DFT results

Within r²SCAN+rVV10, the (110) facet of Ag₂ZnGeTe₄ (I-4, no. 82) is found to have a surface energy σ of 0.56 J m-2.
The (011) facet of PbNi₇Ta₁₆O₄₈ (P-1, no. 2) was studied in r²SCAN+U, where its surface energy σ equals 1.57 J m-2.